Calculated properties

r²SCAN run on Sb2O3F4 (C2/c, monoclinic) finished: unit cell volume (36 atoms) = 475.6 Å³, volume per atom = 13.21 Å³
optB88-vdW run on ZrGeO4 (I41/a) finished: cell volume V = 256.3 Å³, number of formula units Z = 4
PET-OMat-S+D3(BJ) (machine-learned potential) run on Bi3SbSe3Te3 (R3m, rhombohedral) finished: unit cell volume (hexagonal axes) = 916.0 Å³, number of formula units Z = 3
DFT-LDA run on TiCrSi3C5 (P3m1) finished: cell volume = 107.8 Å³, number of formula units Z = 1
PET-OMAD-S (machine-learned potential) run on YGaGe (P-62m, hexagonal) finished: volume of the conventional unit cell = 181.7 Å³, number of formula units Z = 3
r²SCAN run on AuAg2In4 (P-1, triclinic) finished: cell volume V (Z = 1) = 157.3 Å³
r²SCAN+D4 run on BaSb2O4 (R-3m, rhombohedral) finished: cell volume V (hexagonal axes, Z = 3) = 405.9 Å³
r²SCAN run on MgLi2SnS4 (P-42m, tetragonal) finished: volume of the conventional unit cell (Z = 1) = 176.1 Å³